Simulation summary

At the PET-OMAD-S (machine-learned potential) level, tetragonal BaSrCu$_{4}$O$_{4}$ (I$\bar{4}$m2) shows a unit cell volume (20 atoms) of 305.3 Å³.

According to HSE06, Cs2TlSbBr6 (Fm-3m) has a unit cell volume of 1700 Å³, a number of atoms in the cell of 40 and a volume per atom of 42.49 Å³.